First-principles data

r2SCAN+U run on tetragonal Ca3Mn2O7 finished: largest spin moment within a sphere = 2.47 μB
r2SCAN run on Sc2AlGe2 (C2/m) finished: interband ε2 (0.5 eV) = 56, interband ε2 (0.75 eV) = 40, interband ε2 (1 eV) = 28, interband ε2 (1.25 eV) = 28, interband ε2 (1.5 eV) = 27, interband ε2 (2 eV) = 20
r2SCAN+rVV10 run on C16H17IO3 (P-1) finished: mean Bader charge (C) = 0.16 e, mean Bader charge (H) = 0.05 e, mean Bader charge (O) = -1.14 e, mean Bader charge (I) = 0.11 e
r2SCAN run on Ba2Cu3ScO6 (P4/mmm) finished: electron mass (in the ab plane) = 0.71 m_e, electron mass (along c) = 36 m_e
r2SCAN run on In7IrVO8 (F-43m) finished: gap slope with pressure = 36.6 meV/GPa, theoretical gap slope with log volume = -4.81 eV, theoretical least direct gap slope with log volume = -4.76 eV, log moment slope with log volume = 0.08, hydrostatic bulk modulus = 131 GPa
r2SCAN with HSE06 band edges run on V3Si on SiGe(001) finished: electron barrier = 0.67 eV, hole barrier = 0.36 eV
r2SCAN run on CaSc2Au2 (P4/mbm) finished: interband ε2 (3 eV) = 5.5, interband ε2 (5 eV) = 5.8
HSE06 run on AlInN2 (P-4m2), +1% uniaxial strain along [100] finished: theoretical smallest direct gap = 2.213 eV [expt.: Al0.5In0.5N (alloy, wurtzite, P63mc): optical gap 2.56 eV (film, sputtered on sapphire, degenerate n-type 10^20-10^21 cm-3, Burstein-Moss shifted)]
r2SCAN run on body-centered cubic lead finished: interband ε2 (0.5 eV) = 17, interband ε2 (0.75 eV) = 14, interband ε2 (1 eV) = 17, interband ε2 (1.25 eV) = 17, interband ε2 (1.5 eV) = 14, interband ε2 (2 eV) = 14
r2SCAN+rVV10 run on Na2SrCl4 (Cmcm) finished: elastic constant (C44) = 12.6 GPa, elastic constant (C55) = 15.9 GPa, elastic constant (C66) = 19.6 GPa
r2SCAN run on Sr2GaTcO6 (Fm-3m) finished: interband ε2 (3 eV) = 1.3, interband ε2 (5 eV) = 1.8
r2SCAN run on CaBi2O5 (Cmcm) finished: density = 6.56 g/cm³